Computed values

- PdCuAu in No. 63: r²SCAN formation energy per atom -0.08 eV per atom
- RbIn3S5 in No. 10: r2SCAN+rVV10 formation energy per atom -0.97 eV per atom
- C2H9N5O7 in No. 2: r2SCAN+D3(BJ) formation energy per atom -0.29 eV per atom
- Ca8AuGa2 in C2/m: r²SCAN formation energy per atom -0.39 eV per atom
- Ba3In2As4 in No. 15: r2SCAN+D4 formation energy per atom -1.07 eV per atom
- Y2SiSe in No. 166: r²SCAN formation energy per atom -1.51 eV per atom
- In2Te5(I): BEEF-vdW formation energy per atom -0.23 eV per atom; vs observed: In2Te5 (phase not stated): formation enthalpy -175.3 kJ/mol (298.15 K)
- NiCuTe in No. 129: r2SCAN+rVV10 formation energy per atom -0.07 eV per atom
- Li2MnInS4 in No. 10: r²SCAN formation energy per atom -1.09 eV per atom
- MgIr2In in No. 123: TPSS formation energy per atom -0.24 eV per atom
- Ba2Au3Zn in No. 69: r²SCAN formation energy per atom -0.71 eV per atom
- Al5NPSb3 in No. 8: SevenNet-l3i5 (machine-learned potential) (remark: doubtful: it relaxed to a cell whose proportions differ from the given one's by over 8%) formation energy per atom -0.26 eV per atom